{"compound": "YSiTe3", "space_group": "P-31m", "method": "r²SCAN + spin-orbit coupling", "remark": "The undoped crystal's own electrons and holes change the coefficient by 10 μV/K or more up to 10¹⁸ per cm³ at 900 K, and the second set's often at heavier doping and lower temperature too. Those values hang on the gap, and on giving electrons and holes the same relaxation time. r2SCAN usually makes a gap too narrow. HSE06 gives these bands a gap of 1.21 eV", "Seebeck coefficient at zero doping and 600 K with 1/τ(E) ∝ DOS(E) [uV/K]": -164, "Seebeck coefficient at zero doping and 900 K with 1/τ(E) ∝ DOS(E) [uV/K]": -166}
{"compound": "MgZr3Sc3Sn", "space_group": "Pm", "method": "PET-OMat-S (machine-learned potential)", "G_VRH [GPa]": 40.06, "E_Hill [GPa]": 101.5, "ω_max(Γ) of the simulation cell [cm^-1]": 251.0, "energy of mixing ΔE_mix (reference states: MgZr6Sn and MgSc6Sn, both in space group P-6m2) [meV/atom]": 16.55, "VRH Poisson's ratio": 0.267, "polycrystalline longitudinal sound velocity [km/s]": 5.002}
{"compound": "BaPa2F11", "space_group": "Ibam", "method": "DFT-r2SCAN", "V_zz(Ba) [×10²¹ V/m²]": 3.39, "EFG asymmetry parameter η at the Ba site": 0.95, "absolute value of the nuclear quadrupole coupling constant of barium [MHz]": 19.3, "highest nuclear quadrupole resonance frequency of barium [MHz]": 11.0}
{"compound": "C17H15ClO2S", "space_group": "P-1", "method": "r²SCAN+rVV10", "V_zz(S) [×10²¹ V/m²]": -19.5, "EFG asymmetry parameter η at the S site": 0.16, "absolute value of the nuclear quadrupole coupling constant of sulfur [MHz]": 32.8, "highest nuclear quadrupole resonance frequency of sulfur [MHz]": 16.4, "V_zz(Cl) [×10²¹ V/m²]": 35.0, "EFG asymmetry parameter η at the Cl site": 0.11}